Q: What does r²SCAN+rVV10 give for glassy Si–Al–O (20.1 at.% Si, 15.8 at.% Al and 64 at.% O) (remark: a learned potential made the glass; this method failed its lab check; its conductivities tend to be low)?
A: The Allen-Feldman thermal conductivity at 600 K is 1.20 W/m·K.

Task: estimate the r²SCAN+rVV10 result for glassy Si–Ge–Nb–O (20.6 at.% Si, 8.5 at.% Ge, 3.6 at.% Nb and 67.3 at.% O) (remark: a learned potential made the glass; this method failed its lab check; its conductivities tend to be low).
Answer: Allen-Feldman thermal conductivity at 600 K 0.832 W/m·K

Q: What does r²SCAN+rVV10 give for amorphous Ge50Se27Te23 (remark: a learned potential made the glass; this method failed its lab check; its conductivities tend to be low)?
A: The Allen-Feldman thermal conductivity at 100 K is 0.176 W/m·K, the Allen-Feldman thermal conductivity at 150 K is 0.187 W/m·K, the Allen-Feldman thermal conductivity at 200 K is 0.191 W/m·K, the Allen-Feldman thermal conductivity at 250 K is 0.193 W/m·K, the Allen-Feldman thermal conductivity at 400 K is 0.196 W/m·K and the Allen-Feldman thermal conductivity at 500 K is 0.197 W/m·K.

Task: estimate the r²SCAN+rVV10 result for amorphous B37H30N25C8 at 2.038 g/cm³ (remark: a learned potential made the glass; this method failed its lab check; its conductivities tend to be low).
Answer: Allen-Feldman thermal conductivity at 100 K 0.374 W/m·K, Allen-Feldman thermal conductivity at 150 K 0.615 W/m·K, Allen-Feldman thermal conductivity at 200 K 0.832 W/m·K, Allen-Feldman thermal conductivity at 250 K 1.02 W/m·K, Allen-Feldman thermal conductivity at 400 K 1.41 W/m·K and Allen-Feldman thermal conductivity at 500 K 1.57 W/m·K

Task: estimate the r²SCAN+rVV10 result for glassy Hf–Al–La–Zr–O (16.5 at.% Hf, 9.3 at.% Al, 5.4 at.% La, 4.7 at.% Zr and 64.2 at.% O) (remark: a learned potential made the glass; this method failed its lab check; its conductivities tend to be low).
Answer: Allen-Feldman thermal conductivity at 100 K 0.380 W/m·K, Allen-Feldman thermal conductivity at 150 K 0.538 W/m·K, Allen-Feldman thermal conductivity at 200 K 0.660 W/m·K, Allen-Feldman thermal conductivity at 250 K 0.750 W/m·K, Allen-Feldman thermal conductivity at 400 K 0.896 W/m·K and Allen-Feldman thermal conductivity at 500 K 0.942 W/m·K

Task: estimate the r²SCAN+rVV10 result for glassy Sn–In–W–O (19.2 at.% Sn, 13.6 at.% In, 2.1 at.% W and 65.1 at.% O) (remark: a learned potential made the glass; this method failed its lab check; its conductivities tend to be low).
Answer: Allen-Feldman thermal conductivity at 100 K 0.420 W/m·K, Allen-Feldman thermal conductivity at 150 K 0.551 W/m·K, Allen-Feldman thermal conductivity at 200 K 0.641 W/m·K, Allen-Feldman thermal conductivity at 250 K 0.704 W/m·K, Allen-Feldman thermal conductivity at 400 K 0.802 W/m·K and Allen-Feldman thermal conductivity at 500 K 0.832 W/m·K

Q: What does r²SCAN+rVV10 give for amorphous La57Hf43 oxide (remark: a learned potential made the glass; this method failed its lab check; its conductivities tend to be low)?
A: The Allen-Feldman thermal conductivity at 100 K is 0.414 W/m·K, the Allen-Feldman thermal conductivity at 150 K is 0.551 W/m·K, the Allen-Feldman thermal conductivity at 200 K is 0.646 W/m·K, the Allen-Feldman thermal conductivity at 250 K is 0.709 W/m·K, the Allen-Feldman thermal conductivity at 400 K is 0.804 W/m·K and the Allen-Feldman thermal conductivity at 500 K is 0.831 W/m·K.

Task: estimate the r²SCAN+rVV10 result for glassy Hf–Si–Zr–O–N (21.8 at.% Hf, 8.6 at.% Si, 5.4 at.% Zr, 49.4 at.% O and 14.8 at.% N) (remark: a learned potential made the glass; this method failed its lab check; its conductivities tend to be low).
Answer: Allen-Feldman thermal conductivity at 100 K 0.361 W/m·K, Allen-Feldman thermal conductivity at 150 K 0.497 W/m·K, Allen-Feldman thermal conductivity at 200 K 0.601 W/m·K, Allen-Feldman thermal conductivity at 250 K 0.679 W/m·K, Allen-Feldman thermal conductivity at 400 K 0.809 W/m·K and Allen-Feldman thermal conductivity at 500 K 0.851 W/m·K

Task: estimate the r²SCAN+rVV10 result for amorphous Ga30As6Te64 (remark: a learned potential made the glass; this method failed its lab check; its conductivities tend to be low).
Answer: Allen-Feldman thermal conductivity at 100 K 0.133 W/m·K, Allen-Feldman thermal conductivity at 150 K 0.139 W/m·K, Allen-Feldman thermal conductivity at 200 K 0.141 W/m·K, Allen-Feldman thermal conductivity at 250 K 0.143 W/m·K, Allen-Feldman thermal conductivity at 400 K 0.144 W/m·K and Allen-Feldman thermal conductivity at 500 K 0.144 W/m·K

Q: What does r²SCAN+rVV10 give for glassy SbTeSe (atomic ratio Sb:Te:Se = 18:31:51) (remark: a learned potential made the glass; this method failed its lab check; its conductivities tend to be low)?
A: The Allen-Feldman thermal conductivity at 100 K is 0.143 W/m·K, the Allen-Feldman thermal conductivity at 150 K is 0.149 W/m·K, the Allen-Feldman thermal conductivity at 200 K is 0.152 W/m·K, the Allen-Feldman thermal conductivity at 250 K is 0.153 W/m·K, the Allen-Feldman thermal conductivity at 400 K is 0.155 W/m·K and the Allen-Feldman thermal conductivity at 500 K is 0.155 W/m·K.

Task: estimate the r²SCAN+rVV10 result for glassy Hf–Si–Zr–Al–O (16.3 at.% Hf, 8.5 at.% Si, 5.8 at.% Zr, 3.4 at.% Al and 66.1 at.% O) (remark: a learned potential made the glass; this method failed its lab check; its conductivities tend to be low).
Answer: Allen-Feldman thermal conductivity at 600 K 0.862 W/m·K

Q: What does r²SCAN+rVV10 give for glassy GeAsTe (atomic ratio Ge:As:Te = 30:34:36) (remark: a learned potential made the glass; this method failed its lab check; its conductivities tend to be low)?
A: The Allen-Feldman thermal conductivity at 100 K is 0.139 W/m·K, the Allen-Feldman thermal conductivity at 150 K is 0.146 W/m·K, the Allen-Feldman thermal conductivity at 200 K is 0.149 W/m·K, the Allen-Feldman thermal conductivity at 250 K is 0.151 W/m·K, the Allen-Feldman thermal conductivity at 400 K is 0.152 W/m·K and the Allen-Feldman thermal conductivity at 500 K is 0.153 W/m·K.